{"compound": "CsCl-type CoSi", "space_group": "Pm-3m, cubic", "system": "-1.6% strain applied along the [001] axis", "method": "N12", "DOS within ~0.2 eV of EF [states/eV per atom]": 0.890, "average Fermi velocity [10⁵ m/s]": 2.646, "spin polarization P close to the Fermi level [%]": -47.06, "largest local magnetic moment (spin contribution) [μB]": 0.436, "elastic strain energy [meV atom⁻¹]": -0.322, "longitudinal stress in uniaxial tension (+) or compression (−) [GPa]": -0.619}
{"compound": "MnO₂ (manganese oxide)", "space_group": "R-3m, rhombohedral", "method": "r2SCAN+U+rVV10", "magnetization M [Bohr magnetons per atom]": 1.00}
{"compound": "NaLiBeF₄ (sodium lithium beryllium fluoride)", "space_group": "Pnma, orthorhombic", "method": "r²SCAN", "modulus of the lithium nuclear quadrupole coupling e²Qq/h [MHz]": 0.041, "highest zero-field quadrupole resonance frequency of the Li nuclei [MHz]": 0.021, "Be-site Vzz [×10²¹ V/m²]": -0.129, "electric field gradient asymmetry η at the beryllium nucleus": 0.54, "modulus of the beryllium nuclear quadrupole coupling e²Qq/h [MHz]": 0.165, "highest zero-field quadrupole resonance frequency of the Be nuclei [MHz]": 0.086}
{"compound": "intermetallic Hf₄Fe₃Zn", "space_group": "P4/mmm, tetragonal", "method": "r²SCAN", "cell volume per atom [Å³/atom]": 16.2}